## Ta5GeB2 [I4/mcm]
r2SCAN results
reflectance (450 nm): 47 %
reflectance (550 nm): 49 %
reflectance (633 nm): 52 %
reflectance (650 nm): 53 %

## Zr2Mn4Ga3C3 [C2/c]
r2SCAN results
mean Bader basin volume (Zr): 13.5 Å³
mean Bader basin volume (Mn): 10.3 Å³
mean Bader basin volume (Ga): 17.2 Å³
mean Bader basin volume (C): 10.7 Å³